Compound	Space group	Method	Result
BaCu2Ga5	Immm	SevenNet-0 (machine-learned potential)	volume of the unit cell 306.7 Å³; number of atoms in the cell 16
Cs3KO6Pb4	R3	MACE-MPA-0 (machine-learned potential)	cell volume (hexagonal axes, 42 atoms) 1143 Å³
L10 MnGa	P4/mmm	DFT (PBEsol)	cell volume V 25.52 Å³; number of atoms in the cell 2; volume per atom 12.76 Å³
AuRhS2	R-3m	DFT (r2SCAN)	unit-cell volume (hexagonal axes, Z = 3) 227.9 Å³
KMnF2	Pmmm	r²SCAN+U	conventional cell volume (Z = 2) 136.3 Å³
Nb3SeTe8	C2/m	rVV10	volume of the conventional unit cell 696.9 Å³; number of formula units Z 2; volume per atom 29.04 Å³
N2RhTi4	I4/mmm	DFT (r2SCAN)	unit cell volume 170.2 Å³; number of formula units Z 2; volume per atom 12.16 Å³
Al2As5BIn2	R3m	DFT (r2SCAN)	cell volume V (hexagonal axes) 698.3 Å³; number of atoms in the cell 30; volume per atom 23.28 Å³
hexagonal CdTe	-	DFT (PBEsol)	unit cell volume 136.9 Å³; number of atoms in the cell 4
Fe3Ir2Ni5	P3m1	DFT (PBEsol)	unit cell volume 115.8 Å³; number of atoms in the cell 10
LiCaGaF6	P312	optB88-vdW	unit-cell volume (Z = 1) 111.8 Å³
P2Ru2Sr	I4/mmm	PET-OMAD-S (machine-learned potential)	cell volume V 177.0 Å³; number of formula units Z 2
Pd5Re3	Cmmm	DFT (r2SCAN)	volume of the unit cell 234.9 Å³; number of formula units Z 2; volume per atom 14.68 Å³
AgPbLaTeO6	F-43m	MACE-MPA-0 (machine-learned potential)	unit cell volume 585.1 Å³; number of formula units Z 4
fluorite-type SrCl2	Fm-3m	DFT (r2SCAN)	unit cell volume 342.0 Å³; number of atoms in the cell 12
La3Li3Sb4	R-3m	DFT (r2SCAN)	cell volume V (hexagonal axes) 842.4 Å³; number of atoms in the cell 30; volume per atom 28.08 Å³
AsNb	Fm-3m	SevenNet-l3i5 (machine-learned potential)	unit cell volume (8 atoms) 145.5 Å³; volume per atom 18.18 Å³
ThRu2	P63/mmc	DFT (PBEsol)	cell volume V 216.8 Å³; number of atoms in the cell 12
Al2GaInO6	R3	LAK	volume of the conventional unit cell (hexagonal axes) 299.0 Å³; number of formula units Z 3
CrMgRu2Zn	Pmmn	DFT (PBEsol)	cell volume V 276.6 Å³; number of atoms in the cell 20
rutile VO2	P42/mnm	DFT (r2SCAN)	unit cell volume (Z = 2) 58.34 Å³
ZnBeSi2N4	I-4	r²SCANh	volume of the conventional unit cell (Z = 2) 147.7 Å³
Sr2MnO4	I4/mmm	r²SCAN+U	unit-cell volume (14 atoms) 179.3 Å³; volume per atom 12.81 Å³
Bi4Ga4InP	R3m	hybrid DFT (HSE06)	volume of the conventional unit cell (hexagonal axes) 924.6 Å³; number of formula units Z 3; volume per atom 30.82 Å³